diniobium carbide (Nb₂C) (P3̄m1), at 12 gigapascals | PBEsol | DOS within ~0.2 eV of E_F 0.496 states/eV per atom | ⟨v_F⟩ 3.209 10⁵ m/s | orientationally averaged unscreened plasma frequency 3.662 eV | free-carrier plasma energy in the ab plane 3.649 eV | c-axis Drude plasma frequency 3.689 eV | ρ × λ (directional average) 15.55 10⁻¹⁶ Ω m²